crystal & symmetry & system & functional & result \\
\hline
IrK2O4Rb2 & C2/m & - & DFT-r2SCAN & elastic stiffness constant C44 15.7 GPa; elastic stiffness constant C55 18.5 GPa; elastic stiffness constant C66 13.7 GPa; elastic stiffness constant C15 6.2 GPa; elastic stiffness constant C25 5.2 GPa; elastic stiffness constant C35 17.0 GPa \\
F2GeO & P2_1 & - & r2SCAN+rVV10 & shortest Ge–F distance 1.70 Å; shortest Ge–O distance 1.73 Å \\
AlGeS & R-3m & - & r2SCAN+rVV10 & calculated direct band gap 0.85 eV \\
La4Bi2AsP & P2/m & - & r2SCAN+rVV10 & imaginary dielectric function ε2 (interband only) at 3 eV 11; imaginary dielectric function ε2 (interband only) at 5 eV 8.7 \\
CrRu6Ir2 & C2/m & - & DFT-r2SCAN & absolute local spin moment on Cr including SOC 2.45 μ_B \\
Rb3Pb2SnCl9 & P-3m1 & 119Sn Mössbauer spectrum & r2SCAN+rVV10 & Sn IS vs. CaSnO3 or SnO2 4.25 mm/s; ΔEQ(Sn) 0.13 mm/s; Sn-site Vzz -1.61 ×10²¹ V/m²; asymmetry parameter η of the Sn EFG tensor 0.00 \\
Al2PSb & C2/m & on the lattice of Ga2PSb & DFT-r2SCAN & minimum optical phonon frequency ω_min at the Γ point (imaginary modes negative) 99.28 cm^-1 \\
Cl2Cs2K2O & I4/mmm & - & r2SCAN+rVV10 & Cs-site Vzz -13.6 ×10²¹ V/m²; asymmetry parameter η of the Cs EFG tensor 0.00; magnitude of the Cs quadrupole coupling constant 1.12 MHz; Cs NQR frequency ν_NQR (highest line) 0.241 MHz; K-site Vzz -9.03 ×10²¹ V/m²; asymmetry parameter η of the K EFG tensor 0.21 \\